First-principles data

## Ge₂O₇V₂ (#15), at 300 K
r2SCAN+U results
κL: 5.7 W/(m K)
isotope-pure lattice thermal conductivity (LTC): 5.7 W/(m K)
polycrystalline lattice thermal conductivity (100 nm grain size): 3.6 W/(m K)
phonon thermal diffusivity: 2.5 mm²/s
ρc_v: 2.33 MJ/(m³ K)
heat-capacity-weighted mean anharmonic linewidth relative to frequency (%): 2.1

## BaCoOsO₆ (barium cobalt osmium oxide) (#149), at 600 K
r2SCAN+U results
κL,a: 3.2 W/(m K)
lattice thermal conductivity along [010]: 3.2 W/(m K)
κph ∥ c: 1.6 W/(m K)

## As₂BaMnO₈ (#12), at 600 K
r2SCAN+U results
κL: 1.4 W/(m K)
isotope-pure lattice thermal conductivity (LTC): 1.4 W/(m K)
polycrystalline lattice thermal conductivity (100 nm grain size): 1.4 W/(m K)
phonon thermal diffusivity: 0.53 mm²/s
ρc_v: 2.68 MJ/(m³ K)
heat-capacity-weighted mean anharmonic linewidth relative to frequency (%): 7.6

## double perovskite O₆Sr₂TaY, at 300 K
DFT-r2SCAN results
κL,a: 3.0 W/(m K)
lattice thermal conductivity along [010]: 3.0 W/(m K)
κph ∥ c: 3.2 W/(m K)

## In₂AlMoO₆ (indium aluminum molybdenum oxide) (#146), at 300 K
r2SCAN+U results
κL: 12 W/(m K)
isotope-pure lattice thermal conductivity (LTC): 12 W/(m K)
polycrystalline lattice thermal conductivity (100 nm grain size): 5.9 W/(m K)
phonon thermal diffusivity: 4.3 mm²/s
ρc_v: 2.76 MJ/(m³ K)
heat-capacity-weighted mean anharmonic linewidth relative to frequency (%): 1.5

## In2AsP (P-4m2), at 600 K
r2SCAN+rVV10 results
κL,a: 14 W/(m K)
lattice thermal conductivity along [010]: 14 W/(m K)
κph ∥ c: 13 W/(m K)

## Sr₃Pd₂O₆ (strontium palladium oxide) (#15), at 600 K
DFT-r2SCAN results
κL: 2.6 W/(m K)
isotope-pure lattice thermal conductivity (LTC): 2.6 W/(m K)
polycrystalline lattice thermal conductivity (100 nm grain size): 2.2 W/(m K)
phonon thermal diffusivity: 0.94 mm²/s
ρc_v: 2.78 MJ/(m³ K)
heat-capacity-weighted mean anharmonic linewidth relative to frequency (%): 3.3

## ClCu₃ErO₈Se₂ francisite, at 300 K
DFT-r2SCAN results
κL,a: 1.5 W/(m K)
lattice thermal conductivity along [010]: 1.7 W/(m K)
κph ∥ c: 1.0 W/(m K)

## CaMg₂Ti₂O₇ (calcium magnesium titanium oxide) (#36), at 600 K
DFT-r2SCAN results
κL,a: 2.6 W/(m K)
lattice thermal conductivity along [010]: 2.9 W/(m K)
κph ∥ c: 2.6 W/(m K)

## O₇Se₂Tb₂ (#138), at 300 K
DFT-r2SCAN results
κL: 2.9 W/(m K)
isotope-pure lattice thermal conductivity (LTC): 2.9 W/(m K)
polycrystalline lattice thermal conductivity (100 nm grain size): 2.2 W/(m K)
phonon thermal diffusivity: 1.2 mm²/s
ρc_v: 2.40 MJ/(m³ K)
heat-capacity-weighted mean anharmonic linewidth relative to frequency (%): 1.8

## BaSr₂S₃ (barium strontium sulfide) (#164), at 300 K
r2SCAN+rVV10 results
κL,a: 5.9 W/(m K)
lattice thermal conductivity along [010]: 5.9 W/(m K)
κph ∥ c: 5.8 W/(m K)

## Sr₃MnN₃ (strontium manganese nitride) (#63), at 300 K
DFT-r2SCAN results
κL: 4.2 W/(m K)
isotope-pure lattice thermal conductivity (LTC): 4.2 W/(m K)
polycrystalline lattice thermal conductivity (100 nm grain size): 2.7 W/(m K)
phonon thermal diffusivity: 2.2 mm²/s
ρc_v: 1.95 MJ/(m³ K)
heat-capacity-weighted mean anharmonic linewidth relative to frequency (%): 2.3

## SrBi₂O₆ (strontium bismuth oxide) (#162), at 300 K
DFT-r2SCAN results
κL,a: 7.2 W/(m K)
lattice thermal conductivity along [010]: 7.2 W/(m K)
κph ∥ c: 3.6 W/(m K)

## SmMg₂H₇ (samarium magnesium hydride) (#92), at 300 K
DFT-r2SCAN results
κL: 2.1 W/(m K)
isotope-pure lattice thermal conductivity (LTC): 2.2 W/(m K)
polycrystalline lattice thermal conductivity (100 nm grain size): 1.8 W/(m K)
phonon thermal diffusivity: 1.0 mm²/s
ρc_v: 2.04 MJ/(m³ K)
heat-capacity-weighted mean anharmonic linewidth relative to frequency (%): 4.8

## F₂O₆P₂Sn (#147), at 600 K
r2SCAN+rVV10 results
κL: 2.4 W/(m K)
isotope-pure lattice thermal conductivity (LTC): 2.4 W/(m K)
polycrystalline lattice thermal conductivity (100 nm grain size): 2.0 W/(m K)
phonon thermal diffusivity: 0.89 mm²/s
ρc_v: 2.70 MJ/(m³ K)
heat-capacity-weighted mean anharmonic linewidth relative to frequency (%): 5.4

## CuMnVS₄ (copper manganese vanadium sulfide) (#74), at 600 K
DFT-r2SCAN results
remark: metallic, and in good metals electrons carry most of the heat; the lattice part leaves out scattering by electrons, so may be too high
κL: 3.3 W/(m K)
isotope-pure lattice thermal conductivity (LTC): 3.3 W/(m K)
polycrystalline lattice thermal conductivity (100 nm grain size): 2.1 W/(m K)
phonon thermal diffusivity: 1.4 mm²/s
ρc_v: 2.35 MJ/(m³ K)
heat-capacity-weighted mean anharmonic linewidth relative to frequency (%): 4.8

## FeO₆SbSn (#102), at 300 K
r2SCAN+U results
κL: 24 W/(m K)
isotope-pure lattice thermal conductivity (LTC): 24 W/(m K)
polycrystalline lattice thermal conductivity (100 nm grain size): 12 W/(m K)
phonon thermal diffusivity: 8.9 mm²/s
ρc_v: 2.67 MJ/(m³ K)
heat-capacity-weighted mean anharmonic linewidth relative to frequency (%): 1.0

## CrP2Se6 (R3), at 600 K
r2SCAN+rVV10 results
remark: metallic, and in good metals electrons carry most of the heat; the lattice part leaves out scattering by electrons, so may be too high
κL: 1.6 W/(m K)
isotope-pure lattice thermal conductivity (LTC): 1.6 W/(m K)
polycrystalline lattice thermal conductivity (100 nm grain size): 1.2 W/(m K)
phonon thermal diffusivity: 0.98 mm²/s
ρc_v: 1.66 MJ/(m³ K)
heat-capacity-weighted mean anharmonic linewidth relative to frequency (%): 3.7

## Cs₂I₆O₁₈Sn (#148), at 300 K
DFT-r2SCAN results
κL: 1.0 W/(m K)
isotope-pure lattice thermal conductivity (LTC): 1.0 W/(m K)
polycrystalline lattice thermal conductivity (100 nm grain size): 0.88 W/(m K)
phonon thermal diffusivity: 0.55 mm²/s
ρc_v: 1.87 MJ/(m³ K)
heat-capacity-weighted mean anharmonic linewidth relative to frequency (%): 3.3

## PSbSr₂Zn (#36), at 300 K
r2SCAN+rVV10 results
κL: 2.2 W/(m K)
isotope-pure lattice thermal conductivity (LTC): 2.2 W/(m K)
polycrystalline lattice thermal conductivity (100 nm grain size): 1.6 W/(m K)
phonon thermal diffusivity: 1.6 mm²/s
ρc_v: 1.38 MJ/(m³ K)
heat-capacity-weighted mean anharmonic linewidth relative to frequency (%): 1.6

## Ca₅MgS₆ (calcium magnesium sulfide) (#12), at 600 K
DFT-r2SCAN results
κL: 4.0 W/(m K)
isotope-pure lattice thermal conductivity (LTC): 4.0 W/(m K)
polycrystalline lattice thermal conductivity (100 nm grain size): 3.1 W/(m K)
phonon thermal diffusivity: 2.2 mm²/s
ρc_v: 1.83 MJ/(m³ K)
heat-capacity-weighted mean anharmonic linewidth relative to frequency (%): 4.3

## TlMnCl₃ (thallium manganese chloride) (#62), at 300 K
r2SCAN+U+rVV10 results
κL,a: 0.54 W/(m K)
lattice thermal conductivity along [010]: 1.1 W/(m K)
κph ∥ c: 0.57 W/(m K)

## CsP₇ (cesium phosphide) (#57), at 300 K
r2SCAN+rVV10 results
κL,a: 0.53 W/(m K)
lattice thermal conductivity along [010]: 0.48 W/(m K)
κph ∥ c: 2.1 W/(m K)

## Gd₃AlCrS₇ (gadolinium aluminum chromium sulfide) (#1), at 600 K
DFT-r2SCAN results
κL,a: 0.88 W/(m K)
lattice thermal conductivity along [010]: 0.67 W/(m K)
κph ∥ c: 0.68 W/(m K)

## BaGa₂GeSe₆ (#1), at 600 K
r2SCAN+rVV10 results
κL: 0.48 W/(m K)
isotope-pure lattice thermal conductivity (LTC): 0.48 W/(m K)
polycrystalline lattice thermal conductivity (100 nm grain size): 0.44 W/(m K)
phonon thermal diffusivity: 0.31 mm²/s
ρc_v: 1.54 MJ/(m³ K)
heat-capacity-weighted mean anharmonic linewidth relative to frequency (%): 5.9

## YScO3 (P63cm), at 300 K
DFT-r2SCAN results
κL: 12 W/(m K)
isotope-pure lattice thermal conductivity (LTC): 12 W/(m K)
polycrystalline lattice thermal conductivity (100 nm grain size): 6.6 W/(m K)
phonon thermal diffusivity: 4.8 mm²/s
ρc_v: 2.42 MJ/(m³ K)
heat-capacity-weighted mean anharmonic linewidth relative to frequency (%): 1.7
expt.: YScO3 (cubic sesquioxide, Ia-3): thermal conductivity = 4.1 W/(m K) (single crystal, undoped)

## NbS2Cl2 (C2/m), at 300 K
r2SCAN+rVV10 results
κL,a: 7.5 W/(m K)
lattice thermal conductivity along [010]: 12 W/(m K)
κph ∥ c: 1.9 W/(m K)

## Ga₄Cr₂O₉ (gallium chromium oxide) (#165), at 300 K
r2SCAN+U results
κL,a: 14 W/(m K)
lattice thermal conductivity along [010]: 14 W/(m K)
κph ∥ c: 15 W/(m K)

## MgZnSnSe₄ (magnesium zinc tin selenide) (#82), at 300 K
r2SCAN+rVV10 results
κL,a: 4.7 W/(m K)
lattice thermal conductivity along [010]: 4.7 W/(m K)
κph ∥ c: 5.4 W/(m K)

## Mg3InGaO6 (R3m), at 300 K
DFT-r2SCAN results
κL: 23 W/(m K)
isotope-pure lattice thermal conductivity (LTC): 23 W/(m K)
polycrystalline lattice thermal conductivity (100 nm grain size): 13 W/(m K)
phonon thermal diffusivity: 8.6 mm²/s
ρc_v: 2.63 MJ/(m³ K)
heat-capacity-weighted mean anharmonic linewidth relative to frequency (%): 1.0

## C16H6O10Ti2 (I4122), at 300 K
r2SCAN+rVV10 results
κL,a: 0.67 W/(m K)
lattice thermal conductivity along [010]: 0.67 W/(m K)

## BiScO₄ (bismuth scandium oxide) (#13), at 300 K
DFT-r2SCAN results
κL,a: 12 W/(m K)
lattice thermal conductivity along [010]: 10 W/(m K)
κph ∥ c: 12 W/(m K)